Simulation summary

PBEsol, harmonic run on calcium metaborate (CaB2O4) [C2, #5] finished: zero-point vibrational energy calculated with PBEsol = 107.0 meV/atom, phonon entropy at 298 K calculated with the PBEsol functional = 108.5 J/(mol K), constant-volume heat capacity at 298 K (PBEsol, harmonic approximation) = 105.0 J/(mol K); vs measured: CaB2O4 (Pbcn): heat capacity 103.98 J/(mol K) (single crystal, 298 K); CaB2O4 (orthorhombic): standard entropy 105 J/(mol K) (298 K)